DFT results

Sc2O3(100) [Ia-3]/Sc4C3(100) [I-43d]; r2SCAN+rVV10; work per unit area to separate the interface into two free surfaces: 2.84 J/m2; shortest film–substrate distance: 1.99 Å; interface dipole potential step ΔV: 0.61 eV
Ca2Nb2O7(110) [Fd-3m]/TiNiSn(110) [F-43m]; r2SCAN+rVV10; work per unit area to separate the interface into two free surfaces: 1.01 J/m2; shortest film–substrate distance: 1.87 Å; interface dipole potential step ΔV: -0.86 eV
Ti(10-10) [P63/mmc]/GdTaO4(010) [P2/c]; r2SCAN+rVV10 (remark: this method failed a lab check: work of separation); work per unit area to separate the interface into two free surfaces: 2.19 J/m2
I4/mmm La2O2Te(103) on I4/mmm Nd2O2Te(103); r2SCAN+rVV10; work per unit area to separate the interface into two free surfaces: 1.75 J/m2; shortest film–substrate distance: 2.35 Å; interface dipole potential step ΔV: -0.208 eV
Ag(100) [Fm-3m]/HfB2(11-20) [P6/mmm], coincidence cell 3; r2SCAN+rVV10; work per unit area to separate the interface into two free surfaces: 2.73 J/m2; shortest film–substrate distance: 2.38 Å; contact potential difference (CPD): -0.163 eV
KAgO(101) [I4/mmm]/ScAl3N4(010) [Cm] [wurtzite (11-20)]; r2SCAN+rVV10; work per unit area to separate the interface into two free surfaces: 1.15 J/m2; shortest film–substrate distance: 1.76 Å; interface dipole potential step ΔV: -2.53 eV
Ti3AlC(100) [Pm-3m]/LaMg(100) [Pm-3m]; r2SCAN+rVV10; work per unit area to separate the interface into two free surfaces: 2.16 J/m2; shortest film–substrate distance: 2.55 Å; contact potential difference (CPD): 1.90 eV
InSb(100) [F-43m]/CaS(100) [Fm-3m]; r2SCAN+rVV10; work per unit area to separate the interface into two free surfaces: 0.428 J/m2; shortest film–substrate distance: 2.74 Å; interface dipole potential step ΔV: 1.05 eV
Fd-3m LaMg2(100) on F-43m GaP(100); r2SCAN+rVV10 (remark: this method failed a lab check: work of separation); work per unit area to separate the interface into two free surfaces: 2.28 J/m2
Nb4AlC3(0001) [P63/mmc]/CdCN2(01-12) [R-3m]; r2SCAN+rVV10 (remark: this method failed a lab check: work of separation); work per unit area to separate the interface into two free surfaces: 2.59 J/m2
I-42d CuAlSe2(101) on C2/c Y2MoO6(110); r2SCAN+rVV10; work per unit area to separate the interface into two free surfaces: 0.64 J/m2; shortest film–substrate distance: 1.77 Å; interface dipole potential step ΔV: 0.30 eV
Hf3AlN(010) [Cmcm]/K2O(110) [Fm-3m]; r2SCAN+rVV10 (remark: this method failed a lab check: work of separation); work per unit area to separate the interface into two free surfaces: 2.32 J/m2
IrP3(100) [Im-3]/CaZrO3(010) [Pnma]; r2SCAN+rVV10; work per unit area to separate the interface into two free surfaces: 1.31 J/m2; shortest film–substrate distance: 1.64 Å; interface dipole potential step ΔV: 1.57 eV
NaH(100) [Fm-3m]/TlBr(110) [Pm-3m]; r2SCAN+rVV10; work per unit area to separate the interface into two free surfaces: 0.32 J/m2; shortest film–substrate distance: 2.62 Å; interface dipole potential step ΔV: -0.84 eV
Sr3BiN(110) [Pm-3m]/Ba3MgNb2O9(11-20) [P-3m1]; r2SCAN+rVV10; work per unit area to separate the interface into two free surfaces: 0.741 J/m2; shortest film–substrate distance: 2.48 Å
MoSi2(110)/Ni(111) interface; r2SCAN+rVV10 (remark: this method failed its lab check); reversible work per unit area to separate the interface into two free surfaces: 4.33 J/m2; W_adh (upper limit 2 × metal surface energy): 4.33 J/m2; wetting angle: 41 degrees
Ru2Si(001) [Pnma]/PbTiO3(100) [P4mm]; r2SCAN+rVV10 (remark: this method failed a lab check: work of separation); work per unit area to separate the interface into two free surfaces: 1.51 J/m2
Sr2NI(10-11) [R-3m]/Si(100) [Fd-3m], coincidence cell 2; r2SCAN+rVV10; work per unit area to separate the interface into two free surfaces: 0.682 J/m2; shortest film–substrate distance: 2.63 Å; interface dipole potential step ΔV: -1.27 eV
WO3(−101)/Pt(111) interface; r2SCAN+rVV10 (remark: this method failed a lab check: a work of adhesion's change between two substrates); reversible work per unit area to separate the interface into two free surfaces: 0.43 J/m2; W_adh (upper limit 2 × metal surface energy): 0.43 J/m2; wetting angle: 143 degrees
ZrTe3(001) [P21/m]/TiC(100) [Fm-3m]; r2SCAN+rVV10; work per unit area to separate the interface into two free surfaces: 0.554 J/m2; shortest film–substrate distance: 3.11 Å; contact potential difference (CPD): 0.251 eV
C2/m Ga4GeO8(001) on Pnnm FeSe2(101); r2SCAN+rVV10; work per unit area to separate the interface into two free surfaces: 0.666 J/m2; shortest film–substrate distance: 2.10 Å; interface dipole potential step ΔV: 1.17 eV
KNO3(11-20) [R3m]/PbI2(0001) [P63mc]; r2SCAN+rVV10; work per unit area to separate the interface into two free surfaces: 0.162 J/m2; shortest film–substrate distance: 3.44 Å; interface dipole potential step ΔV: 0.0456 eV
I41/amd Sn(100) on Pnma LaBO3(011); r2SCAN+rVV10 (remark: this method failed a lab check: work of separation); work per unit area to separate the interface into two free surfaces: 0.46 J/m2
Pd16S7(110) [I-43m]/NiAl(110) [Pm-3m]; r2SCAN+rVV10; work per unit area to separate the interface into two free surfaces: 2.96 J/m2; shortest film–substrate distance: 2.30 Å; contact potential difference (CPD): 0.0162 eV
Pm-3m LaAlO3(110) on F-43m AlSb(110); r2SCAN+rVV10; work per unit area to separate the interface into two free surfaces: 1.33 J/m2; shortest film–substrate distance: 1.76 Å; interface dipole potential step ΔV: -0.982 eV
HfRu(100) [Pm-3m]/BaAg5(10-10) [P6/mmm]; r2SCAN+rVV10; work per unit area to separate the interface into two free surfaces: 2.78 J/m2; shortest film–substrate distance: 2.70 Å; contact potential difference (CPD): 0.377 eV
AuZn(100) [Pm-3m]/BaTiO3(100) [P4mm]; r2SCAN+rVV10 (remark: this method failed a lab check: work of separation); work per unit area to separate the interface into two free surfaces: 1.28 J/m2
Ta2N(11-2-1) [P-31m]/PbS(110) [Fm-3m]; r2SCAN+rVV10 (remark: this method failed a lab check: work of separation); work per unit area to separate the interface into two free surfaces: 2.14 J/m2
BaF2(111)/Y(0001) interface; r2SCAN+rVV10 (remark: this method failed a lab check: a work of adhesion's change between two substrates); reversible work per unit area to separate the interface into two free surfaces: 0.76 J/m2; W_adh (upper limit 2 × metal surface energy): 0.76 J/m2; wetting angle: 112 degrees
AuBr(001) [P42/ncm]/ZrO2(111) [P21/c]; r2SCAN+rVV10; work per unit area to separate the interface into two free surfaces: 0.268 J/m2; shortest film–substrate distance: 3.02 Å; interface dipole potential step ΔV: -0.264 eV
RuB2(210)/Cu(001) interface; r2SCAN+rVV10; reversible work per unit area to separate the interface into two free surfaces: 3.14 J/m2; W_adh (upper limit 2 × metal surface energy): 3.14 J/m2; wetting angle: 56 degrees; metal–substrate distance: 1.13 Å
I-42d AgInS2(110) on I-42d CdSiAs2(110), fit 3; r2SCAN+rVV10; reversible work per unit area to separate the interface into two free surfaces: 0.73 J/m2; shortest cross-interface distance d_min: 2.13 Å; interfacial dipole shift: 0.21 eV